Task: estimate the r2SCAN+rVV10 result for Si₃₅Zr₃.₅O₃₀.₈N₃₀.₈ glass (remark: a learned potential made the glass).
Answer: electronic dielectric constant 3.32 and ε(0) 7.33

Task: estimate the r2SCAN+rVV10 result for Si₁₉.₁Ca₁₀.₆P₄B₂.₉O₆₃.₃ glass (remark: a learned potential made the glass).
Answer: electronic dielectric constant 2.44 and ε(0) 6.52

Q: What does r2SCAN+rVV10 give for Al₄₁.₇Mg₄.₆O₂₆.₉N₂₆.₉ glass (remark: a learned potential made the glass)?
A: The electronic dielectric constant is 3.54 and the ε(0) is 9.51.

Q: What does r2SCAN+rVV10 give for Hf₁₉.₈Sc₁₆.₂O₆₄ glass (remark: a learned potential made the glass)?
A: The electronic dielectric constant is 4.38 and the ε(0) is 19.9.